Calculated properties

MoRhCoCu [F-43m] / DFT (LDA) (remark: not the ground state; doubtful) / unit cell volume 198.5 Å³ / number of atoms in the cell 16
AlBP2 [R3m, No. 160] / DFT-PBEsol / unit cell volume (hexagonal axes, Z = 3) 190.0 Å³
Fe2O(AsO4) [P21/c] / r²SCAN+U / unit cell volume (Z = 4) 425.9 Å³
Pd3Al [Immm, No. 71] / DFT-r2SCAN / unit cell volume (8 atoms) 116.5 Å³
Ga2AlP3 [Cc, No. 9] / DFT-HSE06 / unit cell volume (Z = 4) 490.8 Å³
Co3TiO6 [R3, No. 146] / r²SCAN+U / unit cell volume (hexagonal axes, 30 atoms) 296.4 Å³
Ti3MoWAl [I4/mmm] / EAM (force field) (remark: doubtful: it relaxed to a cell whose proportions differ from the given one's by over 8%) / unit cell volume 406.5 Å³ / number of atoms in the cell 24
TaNi5 [F-43m, No. 216] / EAM (force field) / unit cell volume 284.6 Å³ / number of atoms in the cell 24
TaNi6Tl [P4/mmm] / DFT (LDA) / unit cell volume (Z = 1) 96.47 Å³
Na4BeH6 [Cc] / DFT-r2SCAN / unit cell volume 620.0 Å³ / number of atoms in the cell 44
SbSF [Pnma, No. 62] / DFT-r2SCAN / unit cell volume 273.0 Å³ / number of formula units Z 4 / volume per atom 22.75 Å³
ScGeTe [P4/nmm, No. 129] / DFT-PBE / unit cell volume (Z = 2) 134.2 Å³
SrMgGa4 [P-6m2] / r²SCAN+D3(BJ) / unit cell volume (Z = 1) 123.9 Å³
Ta3Rh [P4/mmm, No. 123] / DFT-r2SCAN / unit cell volume (4 atoms) 67.56 Å³
FeCo [P6_3/mmc, No. 194] / DFT-PBE / unit cell volume (4 atoms) 45.44 Å³
CsGeBr3 [P4/mmm] / DFT-r2SCAN / unit cell volume (5 atoms) 170.7 Å³
Ti2MoC3 [Pnma, No. 62] / DFT-r2SCAN / unit cell volume 243.5 Å³ / number of formula units Z 4 / volume per atom 10.15 Å³
Rb2PdF2Br2 [Pmm2, No. 25] / PET-MAD-S 1.6 (machine-learned potential) / unit cell volume (Z = 1) 190.6 Å³
BiVO4 [P2_1/m, No. 11] / DFT-r2SCAN / unit cell volume 180.6 Å³ / number of atoms in the cell 12
Ta3Au [P4/mmm, No. 123] / EAM (force field) (remark: doubtful: it relaxed to a cell whose proportions differ from the given one's by over 8%) / unit cell volume 73.56 Å³ / number of formula units Z 1
La2CdAs4 [P-4m2, No. 115] / DFT-r2SCAN / unit cell volume 177.6 Å³ / number of atoms in the cell 7
AlTi4Mo16Se12S20 [P-43m, No. 215] / DFT-r2SCAN / unit cell volume (Z = 1) 1039 Å³ / volume per atom 19.60 Å³
PbWSe4 [P2/m] / vdW-DF / unit cell volume (Z = 1) 170.7 Å³ / volume per atom 28.45 Å³
BaAl2TiO6 [R32, No. 155] / rigid-ion Morse (force field) / unit cell volume (hexagonal axes, Z = 3) 335.9 Å³
SrP [P-62m, No. 189] / DFT-PBEsol / unit cell volume 329.4 Å³ / number of atoms in the cell 12
Li2Sn2Se3 [C2/m, No. 12] / optB88-vdW / unit cell volume 351.2 Å³ / number of atoms in the cell 14
cubic Laves phase SrPd2 [Fd-3m, No. 227] / RPBE / unit cell volume 516.0 Å³ / number of formula units Z 8 / volume per atom 21.50 Å³
NpTi2O6 [C2/m, No. 12] / DFT-HSE06 / unit cell volume 221.2 Å³ / number of atoms in the cell 18
AcHS [P4/nmm, No. 129] / DFT-r2SCAN / unit cell volume 121.8 Å³ / number of atoms in the cell 6
TlBiS2 [R-3m, No. 166] / MACE-MPA-0 (machine-learned potential) / unit cell volume (hexagonal axes, Z = 3) 336.7 Å³
TiV2C2 [R-3m, No. 166] / DFT-r2SCAN / unit cell volume (hexagonal axes) 158.5 Å³ / number of atoms in the cell 15
ordered AlSe0.5S0.5 [Pmn2_1, No. 31] / r²SCAN+D3(BJ) / unit cell volume (8 atoms) 194.4 Å³